Sc3Y2GaN6 in P-6m2 by DFT (r2SCAN) => cell volume 173.0 Å³, number of formula units Z 1
In2Ga4P3As3 in P3m1 by DFT (PBE) => volume of the unit cell 290.0 Å³, number of atoms in the cell 12
GaMn₄Pb₄Zn₃ in Amm2 by hybrid DFT (HSE06) (remark: not the ground state) => cell volume (24 atoms) 510.3 Å³
Hf4ZrS9Te in P3m1 by rev-vdW-DF2 => volume of the conventional unit cell 341.3 Å³, number of formula units Z 1
AuBi in P6₃/mmc by DFT (PBEsol) => volume of the unit cell (4 atoms) 100.0 Å³
AlPtSn in F4̄3m by r²SCAN+rVV10 => unit cell volume (Z = 4) 232.5 Å³
C15H12O5 in P-1 by r²SCAN+rVV10 => unit cell volume 575.4 Å³, number of formula units Z 2
BeCl₄KTl in P2₁/m by r²SCAN+rVV10 => volume of the conventional unit cell 354.8 Å³, number of formula units Z 2
α-cristobalite O₂Si by SevenNet-l3i5+D3(BJ) (machine-learned potential) => cell volume 167.4 Å³, number of formula units Z 4
CdSSe₅Zn₅ in P3m1 by hybrid DFT (HSE06) => unit cell volume (12 atoms) 281.8 Å³
Ni in Fm-3m by DFT-LDA => unit-cell volume (4 atoms) 40.17 Å³
Ca₃Ga₆MgO₁₄ in R3m by hybrid DFT (HSE06) => volume of the unit cell (hexagonal axes, Z = 3) 1091 Å³
CdPd₅ in Cmmm by hybrid DFT (HSE06) => volume of the conventional unit cell 187.0 Å³, number of formula units Z 2, volume per atom 15.59 Å³
Ge3SSeTe in Cm by DFT (PBE) => conventional cell volume (Z = 2) 299.7 Å³
Sr2YBiO2Te3 in Cm by DFT (r2SCAN) => unit cell volume 506.2 Å³, number of atoms in the cell 18
C₂HfSi in P6₃mc by DFT (PBE) => unit cell volume 106.8 Å³, number of atoms in the cell 8